Computed values

With DFT-r2SCAN, we obtain for monoclinic LuZnGaO4 in No. 12 a total spin moment of 0.00 μB per formula unit.
Calculations on tetragonal Mn2Pt in No. 123 with DFT-r2SCAN yield a total spin moment of 2.1 μB per formula unit.
Calculations on HfTa8MoGa2 in Cccm with DFT-r2SCAN yield a total spin moment of 0.00 μB per formula unit.
With r2SCAN+U+rVV10, we obtain for BeCrSnF6 in P1 a total spin moment of 4.00 μB per formula unit.
Calculations on tetragonal HfAl2Mn3 in No. 123 with rMS-RPBEl (remark: another spin order may be lower) yield a total spin moment of 8.54 μB per formula unit.
With r2SCAN+rVV10, we obtain for orthorhombic FePd3Cu in No. 63 a total spin moment of 4.17 μB per formula unit.
Calculations on tetragonal W2Fe5AlB2 in No. 127 with DFT-r2SCAN yield a total spin moment of 0.00 μB per formula unit.
With DFT (LDA), we obtain for hexagonal Yb2Ni12P7 in No. 174 a total spin moment of 0.00 μB per formula unit.
Calculations on rhombohedral ScBH in No. 166 with DFT-r2SCAN yield a total spin moment of 0.00 μB per formula unit.
With DFT-PBEsol, we obtain for alpha-WB a total spin moment of 0.00 μB per formula unit.
Calculations on MnPdAu in P1 with DFT-r2SCAN yield a total spin moment of 0.00 μB per formula unit.
Calculations on La2Mn3Cu9Sb7 in P-6 with DFT-r2SCAN (remark: the magnetic order is undecided) yield a total spin moment of 4.79 μB per formula unit.
With B3LYP, we obtain for half-Heusler TiNiSb (remark: in its own antiferromagnetic order) a total spin moment of 0.00 μB per formula unit.
Calculations on monoclinic MnVF5 in No. 15 with r2SCAN+U yield a total spin moment of 0.00 μB per formula unit.
With DFT-r2SCAN, we obtain for tetragonal Ti5NbRh2 in No. 139 a total spin moment of 0.00 μB per formula unit.
With DFT-r2SCAN, we obtain for orthorhombic GdCoGe3 in No. 31 (remark: another spin order may be lower) a total spin moment of 6.99 μB per formula unit.
Calculations on tetragonal Sc2MoN4 in No. 129 with DFT-r2SCAN yield a total spin moment of 0.00 μB per formula unit.
Calculations on NiGe(OH)6 in R-3 with r2SCAN+U (remark: the magnetic order is undecided) yield a total spin moment of 0.00 μB per formula unit.
Calculations on NaMgGa4 in Immm with DFT-r2SCAN yield a total spin moment of 0.00 μB per formula unit.
Calculations on Rb2KNaO2 in Ibam with DFT-PBE yield a total spin moment of 0.00 μB per formula unit.
Calculations on tetragonal BaCaAl in No. 107 with DFT-r2SCAN yield a total spin moment of 0.00 μB per formula unit.
Calculations on ZnGaNOF6 in P3 with HSE06+D3 yield a total spin moment of 0.00 μB per formula unit.
Calculations on orthorhombic MgAl2SiN4 in No. 31 with DFT-HSE06 yield a total spin moment of 0.00 μB per formula unit.
Calculations on rhombohedral Rb3Na3MnBr8 in No. 166 with r2SCAN+U+rVV10 yield a total spin moment of 5.00 μB per formula unit.